Formula; Space group; Case; Theory; Remark; Result
monoclinic Bi₂O₁₁Te₄; -; Te interstitial (Teᵢ); r2SCAN with HSE06 band edges; -; "unpaired-spin count for q = +4 0.00; unpaired-spin count for q = +2 0.00; unpaired-spin count for q = 0 0.00; unpaired-spin count for q = -1 1; unpaired-spin count for q = -2 0.00"
Al₁₄Ca₁₁O₃₂; C2; Ca interstitial (Caᵢ); r2SCAN with HSE06 band edges; "further charges may be stable; Its formation energy is below zero at every Fermi level, so either the crystal takes up this defect in bulk, or a competing phase that would limit it isn't listed"; "unpaired-spin count for q = +2 0.00; unpaired-spin count for q = +1 1; unpaired-spin count for q = 0 0.00"
Ba₂N₈Si₅; Pmn2₁; Ba vacancy defect (v(Ba)), site 2a at 0 0.12 0; r2SCAN with HSE06 band edges; further charges may be stable; "unpaired-spin count for q = +2 0.00; unpaired-spin count for q = -1 1; unpaired-spin count for q = -2 0.00"
Ca3(BO3)2; R-3c; Be on B's site; r2SCAN with HSE06 band edges; further charges may be stable; "unpaired-spin count for q = 0 1; unpaired-spin count for q = -1 0.00"
BiO₆VZn₂; P1̄; Mo on the vanadium site (Mo(V)); r2SCAN with HSE06 band edges; -; "unpaired-spin count for q = +1 0.00; unpaired-spin count for q = 0 1"
vanadium(V) oxide (V₂O₅); Pnma; Ti on the vanadium site (Ti(V)), site 4c at 0.07 0.25 0.11; r2SCAN+rVV10 with HSE06 band edges; -; "unpaired-spin count for q = +3 0.00; unpaired-spin count for q = +2 1; unpaired-spin count for q = +1 0.00; unpaired-spin count for q = -1 0.00"
PRhSe; P2₁3; Se vacancy defect (v(Se)); r2SCAN with HSE06 band edges; further charges may be stable; "unpaired-spin count for q = +2 0.00; unpaired-spin count for q = +1 1; unpaired-spin count for q = 0 0.00; unpaired-spin count for q = -1 1"
brannerite-type ZnV2O6; C2/m; Li on Zn's site; r2SCAN with HSE06 band edges; -; "unpaired-spin count for q = +3 0.00; unpaired-spin count for q = +2 1; unpaired-spin count for q = +1 0.00; unpaired-spin count for q = -1 0.00"
Mg2C3; Pnnm; P on C's site, site 4g at 0.21 0.88 0; r2SCAN with HSE06 band edges; further charges may be stable; "unpaired-spin count for q = +1 0.00; unpaired-spin count for q = 0 1"
CaFe2O4-type strontium yttrium oxide; -; N on the O site (N(O)), site 4c at 0.29 0.25 0.82; r2SCAN with HSE06 band edges; further charges may be stable; "unpaired-spin count for q = +3 0.00; unpaired-spin count for q = +2 1; unpaired-spin count for q = 0 1; unpaired-spin count for q = -1 0.00"
tin tetraborate (SnB₄O₇); Pmn2₁; N on the O site (N(O)), site 4b at 0.22 0.87 0.27; r2SCAN with HSE06 band edges; further charges may be stable; "unpaired-spin count for q = 0 1; unpaired-spin count for q = -1 0.00"
MgGeP2; I-42d; Mg vacancy; r2SCAN with HSE06 band edges; -; unpaired-spin count for q = -2 0.00
ordered Mg₀.₅Zn₀.₅O; R3̄m; Li on the Zn site (Li(Zn)); r2SCAN with HSE06 band edges; further charges may be stable; "unpaired-spin count for q = 0 1; unpaired-spin count for q = -1 0.00"
ZB gallium arsenide; -; Ba on the Ga site (Ba(Ga)); r2SCAN with HSE06 band edges; -; "unpaired-spin count for q = +1 0.00; unpaired-spin count for q = 0 1; unpaired-spin count for q = -1 0.00"
O₆RhSbSr₂; P2₁/c; N on the O site (N(O)), site 4e at 0.32 0.01 0.26; r2SCAN with HSE06 band edges; further charges may be stable; "unpaired-spin count for q = 0 1; unpaired-spin count for q = -1 0.00"
B₂Ba₂MgO₆; R3̄m; Be on the B site (Be(B)); r2SCAN with HSE06 band edges; further charges may be stable; "unpaired-spin count for q = 0 1; unpaired-spin count for q = -1 0.00"
calcium pyrovanadate (Ca₂V₂O₇); C2/m; O interstitial (Oᵢ); r2SCAN with HSE06 band edges; -; "unpaired-spin count for q = +2 2; unpaired-spin count for q = +1 1; unpaired-spin count for q = 0 0.00; unpaired-spin count for q = -1 1; unpaired-spin count for q = -2 0.00"
rhombohedral B4C; R-3m; P on C's site, site 3a at 0 0 0; r2SCAN with HSE06 band edges; -; "unpaired-spin count for q = +1 0.00; unpaired-spin count for q = 0 1"
ScVO4; Cmcm; interstitial Sc; r2SCAN with HSE06 band edges; further charges may be stable; "unpaired-spin count for q = +3 0.00; unpaired-spin count for q = +2 1; unpaired-spin count for q = +1 2; unpaired-spin count for q = 0 3"
hafnium silicate (HfSiO₄); I4₁/amd; Hf vacancy defect (v(Hf)); r2SCAN with HSE06 band edges; -; "unpaired-spin count for q = -3 1; unpaired-spin count for q = -4 0.00"
BS₃Tl₃; P2₁/m; B interstitial (Bᵢ); r2SCAN with HSE06 band edges; further charges may be stable; "unpaired-spin count for q = +3 0.00; unpaired-spin count for q = 0 1"
alpha-calcium pentafluoroaluminate; -; Ti on the Al site (Ti(Al)); r2SCAN with HSE06 band edges; -; "unpaired-spin count for q = +1 0.00; unpaired-spin count for q = 0 1; unpaired-spin count for q = -1 2"
Rb₂ScTbTe₄; P2/m; Rb vacancy defect (v(Rb)), site 1a at 0 0 0; r2SCAN+rVV10 with HSE06 band edges; further charges may be stable; "unpaired-spin count for q = 0 1; unpaired-spin count for q = -1 0.00"
YInO3; P63cm; interstitial O; r2SCAN with HSE06 band edges; -; "unpaired-spin count for q = +2 0.00; unpaired-spin count for q = +1 1; unpaired-spin count for q = 0 0.00; unpaired-spin count for q = -1 1; unpaired-spin count for q = -2 0.00"
molybdenum(VI) oxide (MoO₃); P6₃/m; interstitial Cu (Cuᵢ); r2SCAN with HSE06 band edges; further charges may be stable; "unpaired-spin count for q = +3 2; unpaired-spin count for q = +2 1; unpaired-spin count for q = +1 0.00; unpaired-spin count for q = 0 1"
CdMg₂S₂Se; Cmc2₁; N on the Se site (N(Se)); r2SCAN+rVV10 with HSE06 band edges; -; "unpaired-spin count for q = 0 1; unpaired-spin count for q = -1 0.00"
ordered Hf₀.₇₅Zr₀.₂₅O₂; P1; Zr interstitial (Zrᵢ); r2SCAN with HSE06 band edges; further charges may be stable; "unpaired-spin count for q = +4 0.00; unpaired-spin count for q = +3 1; unpaired-spin count for q = +1 1; unpaired-spin count for q = 0 0.00"
HfO2; Pca21; interstitial Fe; r2SCAN with HSE06 band edges; further charges may be stable; "unpaired-spin count for q = +4 2; unpaired-spin count for q = +3 1; unpaired-spin count for q = +2 0.00; unpaired-spin count for q = +1 3; unpaired-spin count for q = -1 1; unpaired-spin count for q = -2 0.00"
Ba₃O₇Zr₂; I4/mmm; K on the Ba site (K(Ba)), site 4e at 0 0 0.19; r2SCAN with HSE06 band edges; -; "unpaired-spin count for q = +1 0.00; unpaired-spin count for q = 0 1; unpaired-spin count for q = -1 0.00"
Mg5(BO3)3F; Pnma; O vacancy, site 8d at 0.01 0.14 0.81; r2SCAN with HSE06 band edges; further charges may be stable; "unpaired-spin count for q = +2 0.00; unpaired-spin count for q = 0 0.00; unpaired-spin count for q = -1 1"
Ba₂CaO₆U; C2/m; U vacancy defect (v(U)); r2SCAN with HSE06 band edges; further charges may be stable; unpaired-spin count for q = -6 0.00
monoclinic O₆SbScSr₂; -; Sb vacancy defect (v(Sb)); r2SCAN with HSE06 band edges; further charges may be stable; "unpaired-spin count for q = +3 0.00; unpaired-spin count for q = -1 0.00; unpaired-spin count for q = -4 1; unpaired-spin count for q = -5 0.00"